Calculated properties

RuTaLiGe (#216)
functional: LDA
volume of the unit cell: 216.7 Å³
number of formula units Z: 4

PdPtGe2 (#26)
functional: PET-OMat-S (machine-learned potential)
volume of the unit cell (Z = 2): 134.0 Å³

CO (carbon monoxide) (#198)
functional: rev-vdW-DF2
volume of the unit cell (Z = 4): 167.8 Å³

Pd2NaB2 (#70)
functional: r2SCAN
volume of the unit cell: 588.8 Å³
number of formula units Z: 8

AlZn2Pt (#194)
functional: PET-OMat-S (machine-learned potential)
volume of the unit cell: 127.2 Å³
number of atoms in the cell: 8

CeIrGa3 (Fmm2)
functional: PBEsol
volume of the unit cell: 371.2 Å³
number of formula units Z: 4

Y2O2Te (yttrium oxytelluride) (#194)
functional: r2SCAN
volume of the unit cell: 190.1 Å³
number of formula units Z: 2

Li4P4O8N4H4·4H2O (P-1)
functional: r2SCAN
volume of the unit cell (Z = 1): 343.4 Å³
volume per atom: 9.540 Å³